| Compound | Symmetry | System | Theory | Remark | Result |
|---|---|---|---|---|---|
| tetragonal La2MgGe2 (lanthanum magnesium germanide) | No. 127 | - | r2SCAN meta-GGA | - | La 5d partial density of states at the Fermi level per eV per La atom 0.58; La 4f partial density of states at the Fermi level per eV per La atom 0.040; Ge 4s partial density of states at the Fermi level per eV per Ge atom 0.002; Ge 4p partial density of states at the Fermi level per eV per Ge atom 0.10 |
| Ba2Ag5BiS6 | C2/m | Se substituting for S (next to 1 Ag, 3 Ba and 2 Bi), 1 in 18 | HSE06 hybrid DFT | - | calculated max. energy gap near EF 2.084 eV; calculated occupied-unoccupied gap 2.084 eV |
| corundum-type Mg4Ta2O9 | - | Mg self-interstitial | r²SCAN with HSE06 band edges | further charges may be stable | ZPL (h⁺ capture at q = +1) 5.00 eV; average phonon energy for hole capture in charge state +1 71 meV; emission peak energy for radiative hole capture in charge state +1 3.68 eV |
| orthorhombic cobalt tellurite (CoTeO3) | No. 62 | (0 0 1) facet, 10.5 Å thick film | DFT (PBEsol) | not the ground state | surface energy 0.6 J m⁻² |
| monoclinic CaMg3Zn intermetallic | No. 11 | - | r2SCAN meta-GGA | - | shortest Mg–Zn bond length 2.79 Å; shortest Ca–Zn bond length 3.08 Å |
| cubic Sc2RhGa intermetallic | No. 225 | - | r2SCAN meta-GGA | - | real permittivity ε′ at 633 nm 0.05; imaginary part of the dielectric function at 633 nm 6.2 |
| tetragonal Nb2RhPt9 intermetallic | No. 123 | - | r2SCAN meta-GGA | - | DOS at the Fermi level (SOC included) 0.63 per eV per atom; cohesion energy calculated with SO coupling 5.81 eV/atom |
| Ca2ScTaO6 | P21/c | electrons | HSE06 with spin–orbit coupling | - | 300 K Seebeck coefficient when doped to 1e+18 carriers per cubic centimeter -485 uV/K; 300 K Seebeck coefficient when doped to 1e+19 carriers per cubic centimeter -292 uV/K; 300 K Seebeck coefficient when doped to 1e+20 carriers per cubic centimeter -140 uV/K; 300 K Seebeck coefficient when doped to 1e+21 carriers per cubic centimeter -81 uV/K |
| GeV4Se4S4 | F-43m | - | r2SCAN meta-GGA | - | energy above the convex hull 9 meV atom⁻¹; cohesive energy per atom 4.39 eV/atom; crystal density 4.58 g cm⁻³ |
| cubic MgCu4Bi intermetallic | No. 216 | Sn at the Bi position, dopant: Sn, 25% | r2SCAN meta-GGA | - | unit-cell edge length a 7.118 Å; average of the 16 shortest interatomic distances from the doping site 2.942 Å; lattice volume change on a per-atom basis -1.810 % |
| Ca2ScO3 | Immm | - | HSE12 | - | lowest zone-center optical phonon frequency (negative if imaginary) 209.6 cm^-1 |
| tetragonal ordered SrPd2Ge1.5Si0.5 | No. 115 | neutral Ge-site vacancy (5-fold site), pure-element reservoirs, 30-atom supercell | HSE06 hybrid DFT | doubtful: it includes the strain energy of another functional's geometry | E_form 1.3 eV |
| rhombohedral Ca2Rh3Au intermetallic | No. 166 | - | r2SCAN meta-GGA | - | Ca 3d partial density of states at the Fermi level per eV per Ca atom 0.099; Rh 4d partial density of states at the Fermi level per eV per Rh atom 0.95; Au 5d partial density of states at the Fermi level per eV per Au atom 0.14 |
| Ti3Se3S2Te | P1 | - | rev-vdW-DF2 | doubtful: it includes the strain energy of another functional's geometry | E_f -1.2 eV/atom |
| monoclinic InMoO4F | No. 12 | - | r2SCAN meta-GGA | - | energy above the convex hull 11 meV atom⁻¹; cohesive energy per atom 5.07 eV/atom; crystal density 4.09 g cm⁻³ |
| Y3Ru2Zn3 | Cmcm | - | r2SCAN meta-GGA | - | real permittivity ε′ at 633 nm -1.5; imaginary part of the dielectric function at 633 nm 23 |
| monoclinic CCl3F3Ge | No. 12 | - | r²SCAN+D3(BJ) | - | calculated Eg 5.2 eV |
| hexagonal Sr(0001) deposited on rhombohedral SbI3(0001) | - | - | r²SCAN+rVV10 | - | shortest distance across the interface 3.27 Å; interfacial dipole shift -1.68 eV |
| hexagonal Hf2GaN (hafnium gallium nitride) | No. 194 | (10-10) facet, 11.0 Å thick film | r2SCAN meta-GGA | - | surface energy 2.5 J m⁻² |
| triclinic Ba3Al3N5 (barium aluminum nitride) | No. 2 | - | Boltzmann equation in r²SCAN | - | relative coherence contribution to the lattice thermal conductivity at 300 K (BTE, r2SCAN) 8.00 %; highest-to-lowest directional ratio of lattice thermal conductivity κl at 300 K obtained by solving the BTE with r2SCAN force constants 1.28; worst-direction phonon thermal conductivity kph at 300 K (Boltzmann transport, r2SCAN) 3.81 W/m·K; mode-averaged phonon linewidth normalized by frequency at 300 K with the r2SCAN meta-GGA 1.3 %; orientation-averaged phonon thermal conductivity at 300 K from r²SCAN Boltzmann transport calculations 4.35 W/m·K |
| orthorhombic ZnGa2SnN4 (zinc gallium tin nitride) | No. 25 | - | HSE12 | - | calculated Eg 1.5 eV |
| Bi3(TeO6)(BO3) | P63 | Co on Te's site | HSE06 hybrid DFT | - | (2+/+) thermodynamic transition level above the valence band edge 0.04 eV; (2+/+) thermodynamic transition level below the conduction band edge 3.99 eV; (+/2-) thermodynamic transition level above the valence band edge 0.89 eV; (+/2-) thermodynamic transition level below the conduction band edge 3.14 eV; (2-/3-) thermodynamic transition level above the valence band edge 1.56 eV; (2-/3-) thermodynamic transition level below the conduction band edge 2.47 eV |
| monoclinic TiV5C3 (titanium vanadium carbide) | No. 12 | - | r2SCAN meta-GGA | - | Ti 3d orbital occupancy per atom 2.9; EF-referenced center of mass of the occupied Ti 3d partial DOS -2.47 eV; V 3d orbital occupancy per atom 3.9; EF-referenced center of mass of the occupied V 3d partial DOS -2.34 eV; C 2p orbital occupancy per atom 3.4; EF-referenced center of mass of the occupied C 2p partial DOS -4.42 eV |
| orthorhombic La4Rh3Pt intermetallic | No. 25 | - | r2SCAN meta-GGA | - | C_abs/V of a small sphere in water (400–700 nm) 13 μm²/μm³; C_abs/V of a small sphere in water (700–1350 nm) 4.3 μm²/μm³ |